Computed values

[r2SCAN+rVV10 shifted to the HSE06 gap] tetragonal Ba₄P₂O (space group I4mm, #107): zero-frequency electronic refractive index = 2.68, electronic contribution to the dielectric constant = 7.21, refractive index n (λ = 589 nm) = 3.07, long-wavelength Δn = 0.030, birefringence Δn at 589 nm = 0.174, E_onset (direct absorption, α = 1/μm) = 1.30 eV
[r2SCAN+rVV10 shifted to the HSE06 gap] monoclinic FrMnSe₂ (space group C2/c, #15): zero-frequency electronic refractive index = 2.44, electronic contribution to the dielectric constant = 5.95, refractive index n (λ = 589 nm) = 2.56, long-wavelength Δn = 0.539, birefringence Δn at 589 nm = 0.750, E_onset (direct absorption, α = 1/μm) = 1.21 eV
[r2SCAN+rVV10 shifted to the HSE06 gap] Tl2MgSnS4 (space group I-42m): zero-frequency electronic refractive index = 2.64, electronic contribution to the dielectric constant = 6.95, refractive index n (λ = 589 nm) = 2.88, long-wavelength Δn = 0.111, birefringence Δn at 589 nm = 0.102, E_onset (direct absorption, α = 1/μm) = 2.69 eV
[r2SCAN shifted to the HSE06 gap] rhombohedral Ba₄CdRe₂O₁₂ (space group R3m, #160): zero-frequency electronic refractive index = 2.18, electronic contribution to the dielectric constant = 4.75, refractive index n (λ = 589 nm) = 2.28, long-wavelength Δn = 0.033, birefringence Δn at 589 nm = 0.039, V-number = 15
[r2SCAN shifted to the HSE06 gap] LiSrTa2O6F (space group Imma): zero-frequency electronic refractive index = 1.96, electronic contribution to the dielectric constant = 3.83, refractive index n (λ = 589 nm) = 2.00, long-wavelength Δn = 0.050, birefringence Δn at 589 nm = 0.057, V-number = 31
[r2SCAN shifted to the HSE06 gap] monoclinic Ba₂AgUO₆ (space group C2/m, #12): zero-frequency electronic refractive index = 2.39, electronic contribution to the dielectric constant = 5.70, long-wavelength Δn = 0.477, birefringence Δn at 589 nm = 1.373, E_onset (direct absorption, α = 1/μm) = 1.89 eV
[r2SCAN shifted to the HSE06 gap + SOC] monoclinic CH₃NH₃SnI₃ (space group Pm, #6): zero-frequency electronic refractive index = 2.85, electronic contribution to the dielectric constant = 8.14, refractive index n (λ = 589 nm) = 2.81, long-wavelength Δn = 0.300, birefringence Δn at 589 nm = 0.142, E_onset (direct absorption, α = 1/μm) = 0.48 eV
[r2SCAN shifted to the HSE06 gap + SOC] SrPbSiS4 (space group P21/m): zero-frequency electronic refractive index = 2.49, electronic contribution to the dielectric constant = 6.19, refractive index n (λ = 589 nm) = 2.67, long-wavelength Δn = 0.112, birefringence Δn at 589 nm = 0.148, E_onset (direct absorption, α = 1/μm) = 2.79 eV
[r2SCAN+U shifted to the HSE06 gap] orthorhombic CaLa₂Fe₃O₉ (space group Pnma, #62): zero-frequency electronic refractive index = 2.92, electronic contribution to the dielectric constant = 8.51, refractive index n (λ = 589 nm) = 2.30, long-wavelength Δn = 0.156, birefringence Δn at 589 nm = 1.307, E_onset (direct absorption, α = 1/μm) = 0.91 eV
[r2SCAN+rVV10 shifted to the HSE06 gap] triclinic C₁₀H₈O₄ (space group P-1, #2): zero-frequency electronic refractive index = 1.92, electronic contribution to the dielectric constant = 3.67, refractive index n (λ = 589 nm) = 2.04, long-wavelength Δn = 0.700, birefringence Δn at 589 nm = 0.904, E_onset (direct absorption, α = 1/μm) = 3.04 eV
[r2SCAN shifted to the HSE06 gap] cubic HfAuAl (space group F-43m, #216): zero-frequency electronic refractive index = 4.17, electronic contribution to the dielectric constant = 17.4, refractive index n (λ = 589 nm) = 5.02, E_onset (direct absorption, α = 1/μm) = 1.14 eV, calculated absorption onset energy minus bandgap = 0.20 eV, E_onset (direct absorption, α = 10/μm) = 1.44 eV
[r2SCAN shifted to the HSE06 gap] triclinic Rb₆RhF₁₂ (space group P-1, #2): zero-frequency electronic refractive index = 1.54, electronic contribution to the dielectric constant = 2.37, refractive index n (λ = 589 nm) = 1.60, long-wavelength Δn = 0.105, E_onset (direct absorption, α = 1/μm) = 2.34 eV
[r2SCAN shifted to the HSE06 gap] rhombohedral RaSiH₆ (space group R-3m, #166): zero-frequency electronic refractive index = 1.96, electronic contribution to the dielectric constant = 3.83, refractive index n (λ = 589 nm) = 2.01, long-wavelength Δn = 0.062, birefringence Δn at 589 nm = 0.068, V-number = 24
[r2SCAN shifted to the HSE06 gap] tetragonal Rb₂KScF₆ (space group I4/m, #87): zero-frequency electronic refractive index = 1.44, electronic contribution to the dielectric constant = 2.07, refractive index n (λ = 589 nm) = 1.45, long-wavelength Δn = 0.002, birefringence Δn at 589 nm = 0.002, V-number = 90
[r2SCAN+rVV10 shifted to the HSE06 gap] triclinic C₂₈H₂₈N₂NiO₂S₄ (space group P-1, #2): zero-frequency electronic refractive index = 1.83, electronic contribution to the dielectric constant = 3.33, refractive index n (λ = 589 nm) = 1.88, long-wavelength Δn = 0.233, birefringence Δn at 589 nm = 0.263, V-number = 21
[r2SCAN+U shifted to the HSE06 gap] monoclinic Hg₂VF₈ (space group C2/m, #12): zero-frequency electronic refractive index = 1.72, electronic contribution to the dielectric constant = 2.95, refractive index n (λ = 589 nm) = 1.75, long-wavelength Δn = 0.117, birefringence Δn at 589 nm = 0.128, V-number = 32
[r2SCAN+U shifted to the HSE06 gap] triclinic Mn₂(CO₃)₃ (space group P1, #1): zero-frequency electronic refractive index = 1.80, electronic contribution to the dielectric constant = 3.25, refractive index n (λ = 589 nm) = 1.94, long-wavelength Δn = 0.197, birefringence Δn at 589 nm = 0.364, E_onset (direct absorption, α = 1/μm) = 2.42 eV
[r2SCAN+rVV10 shifted to the HSE06 gap] Sn2TeSe (space group Pmc21): zero-frequency electronic refractive index = 4.21, electronic contribution to the dielectric constant = 17.7, refractive index n (λ = 589 nm) = 5.78, long-wavelength Δn = 0.243, birefringence Δn at 589 nm = 1.212, E_onset (direct absorption, α = 1/μm) = 1.17 eV
[r2SCAN+rVV10 shifted to the HSE06 gap] orthorhombic Sr₅In₂As₆ (space group Pbam, #55): zero-frequency electronic refractive index = 3.10, electronic contribution to the dielectric constant = 9.61, refractive index n (λ = 589 nm) = 3.60, long-wavelength Δn = 0.272, birefringence Δn at 589 nm = 0.170, E_onset (direct absorption, α = 1/μm) = 1.31 eV
[r2SCAN shifted to the HSE06 gap] Na6CdF8 (space group Fm-3m): zero-frequency electronic refractive index = 1.36, electronic contribution to the dielectric constant = 1.86, refractive index n (λ = 589 nm) = 1.37, V-number = 84, E_onset (direct absorption, α = 1/μm) = 7.74 eV, calculated absorption onset energy minus bandgap = 0.90 eV
[r2SCAN+rVV10 shifted to the HSE06 gap] orthorhombic BaPu₂Se₄ (space group Cmcm, #63): zero-frequency electronic refractive index = 2.57, electronic contribution to the dielectric constant = 6.58, refractive index n (λ = 589 nm) = 2.94, long-wavelength Δn = 0.132, birefringence Δn at 589 nm = 0.438, E_onset (direct absorption, α = 1/μm) = 1.76 eV
[r2SCAN+rVV10 shifted to the HSE06 gap] orthorhombic Fr₂Se₂ (space group Immm, #71): zero-frequency electronic refractive index = 1.88, electronic contribution to the dielectric constant = 3.53, refractive index n (λ = 589 nm) = 1.97, long-wavelength Δn = 0.205, birefringence Δn at 589 nm = 0.227, E_onset (direct absorption, α = 1/μm) = 2.47 eV
[r2SCAN shifted to the HSE06 gap] Ba2ThO4 (space group Pbam): zero-frequency electronic refractive index = 1.93, electronic contribution to the dielectric constant = 3.72, refractive index n (λ = 589 nm) = 1.96, long-wavelength Δn = 0.033, birefringence Δn at 589 nm = 0.037, V-number = 38
[r2SCAN shifted to the HSE06 gap + SOC] Cs4CdU3O12 (space group Im-3m): zero-frequency electronic refractive index = 2.08, electronic contribution to the dielectric constant = 4.33, refractive index n (λ = 589 nm) = 2.15, V-number = 20, E_onset (direct absorption, α = 1/μm) = 3.34 eV, calculated absorption onset energy minus bandgap = 0.22 eV
[r2SCAN+rVV10 shifted to the HSE06 gap] AuI (space group P42/ncm): zero-frequency electronic refractive index = 2.60, electronic contribution to the dielectric constant = 6.75, refractive index n (λ = 589 nm) = 2.84, long-wavelength Δn = 0.094, birefringence Δn at 589 nm = 0.049, E_onset (direct absorption, α = 1/μm) = 2.73 eV
[r2SCAN+U+rVV10 shifted to the HSE06 gap] monoclinic TlCo₂SbCl₈ (space group C2/m, #12): zero-frequency electronic refractive index = 1.96, electronic contribution to the dielectric constant = 3.86, refractive index n (λ = 589 nm) = 2.04, long-wavelength Δn = 0.058, birefringence Δn at 589 nm = 0.065, V-number = 16
[r2SCAN shifted to the HSE06 gap] triclinic Sr₂Al₃O₆F (space group P-1, #2): zero-frequency electronic refractive index = 1.61, electronic contribution to the dielectric constant = 2.60, refractive index n (λ = 589 nm) = 1.63, long-wavelength Δn = 0.007, birefringence Δn at 589 nm = 0.007, V-number = 65
[r2SCAN+U shifted to the HSE06 gap] triclinic Mn₂PaNbO₈ (space group P1, #1): zero-frequency electronic refractive index = 2.37, electronic contribution to the dielectric constant = 5.61, refractive index n (λ = 589 nm) = 2.47, long-wavelength Δn = 0.174, birefringence Δn at 589 nm = 0.198, V-number = 18
[r2SCAN+rVV10 shifted to the HSE06 gap] orthorhombic Rb₂NaZnCl₅ (space group Cmc2₁, #36): zero-frequency electronic refractive index = 1.63, electronic contribution to the dielectric constant = 2.65, refractive index n (λ = 589 nm) = 1.65, long-wavelength Δn = 0.010, birefringence Δn at 589 nm = 0.011, V-number = 47
[r2SCAN+rVV10 shifted to the HSE06 gap] NbF5 (space group Pnma): zero-frequency electronic refractive index = 1.55, electronic contribution to the dielectric constant = 2.42, refractive index n (λ = 589 nm) = 1.57, long-wavelength Δn = 0.020, birefringence Δn at 589 nm = 0.021, V-number = 53
[r2SCAN+rVV10 shifted to the HSE06 gap] monoclinic Cs₃La₂NpS₆ (space group C2/m, #12): zero-frequency electronic refractive index = 2.19, electronic contribution to the dielectric constant = 4.79, refractive index n (λ = 589 nm) = 2.44, long-wavelength Δn = 0.151, birefringence Δn at 589 nm = 0.389, E_onset (direct absorption, α = 1/μm) = 2.03 eV
[r2SCAN+rVV10 shifted to the HSE06 gap] triclinic C₁₁H₉F₃N₂O₃ (space group P-1, #2): zero-frequency electronic refractive index = 1.70, electronic contribution to the dielectric constant = 2.89, refractive index n (λ = 589 nm) = 1.75, long-wavelength Δn = 0.293, birefringence Δn at 589 nm = 0.356, V-number = 18